Simulation summary

Formula  Space group  Functional  Result
YCd2SbO6  R3  r²SCAN+D3(BJ)  volume of the conventional unit cell (hexagonal axes) 391.3 Å³; number of atoms in the cell 30
Co3PdNi2  Amm2  r2SCAN  cell volume V 137.5 Å³; number of formula units Z 2
cesium gadolinium mercury selenide CsGdHgSe3  Cmcm  r2SCAN  cell volume 775.4 Å³; number of formula units Z 4; volume per atom 32.31 Å³
PbSbO2Br  I4mm  SCAN  unit-cell volume 195.1 Å³; number of formula units Z 2